DFT results

compound & symmetry & functional & average interband ε₂ between 800 and 2500 nm \\
\hline
Cu3 Mg1 Pd4 & P4/mmm, no. 123 & r²SCAN & 22 \\
Ge4 Ir6 Y1 & P-6m2, no. 187 & r²SCAN & 28 \\
Ga2 Si3 Sr3 & Cmcm, no. 63 & r²SCAN & 20 \\
Au1 P3 & Pmmn, no. 59 & r²SCAN & 16 \\
Mg4 Zn3 & P6/mmm, no. 191 & r²SCAN & 73 \\
B4 Ta2 V1 & Immm, no. 71 & r²SCAN & 29 \\
Y3NbRu4 & P4/mmm & r²SCAN & 31 \\
Al3 Mg1 Ru2 & P4/mmm, no. 123 & r²SCAN & 13 \\
TbZn12 & I4/mmm & r²SCAN & 42 \\
Cu1 P1 Zr1 & P4/nmm, no. 129 & r²SCAN & 32 \\
Al3 Ge2 La3 Ru1 & P-62m, no. 189 & r²SCAN & 17 \\
Ru3 V1 Y2 & P63/mmc, no. 194 & r²SCAN & 62 \\